Simulation summary

1. tetragonal Hf-Nb-Mo compound HfNbMo₂ (P4/mmm, #123): r2SCAN convex hull distance ΔE_hull 94 meV atom⁻¹, cohesive energy per atom 6.06 eV/atom, DOS at the Fermi level 1.12 per eV per atom, γ_band 10.56 mJ/(mol K²), density ρ 11.06 g/cm³, E_form (SOC) -0.050 eV/atom
2. Sc9C2Bi3 (P-3m1): r2SCAN convex hull distance ΔE_hull 40 meV atom⁻¹, cohesive energy per atom 4.81 eV/atom, DOS at the Fermi level 0.72 per eV per atom, γ_band 23.7 mJ/(mol K²), density ρ 6.15 g/cm³, E_form (SOC) -0.622 eV/atom
3. monoclinic CrNbSe₄S (P2₁/m, #11): r²SCAN+rVV10 convex hull distance ΔE_hull 0.0 meV atom⁻¹, cohesive energy per atom 4.31 eV/atom, DOS at the Fermi level 0.26 per eV per atom, γ_band 4.20 mJ/(mol K²), density ρ 5.57 g/cm³
4. orthorhombic Ba₅Si₆ (barium silicide) (Cmmm, #65): r2SCAN convex hull distance ΔE_hull 13 meV atom⁻¹, cohesive energy per atom 3.98 eV/atom, DOS at the Fermi level 0.45 per eV per atom, γ_band 11.8 mJ/(mol K²), density ρ 4.35 g/cm³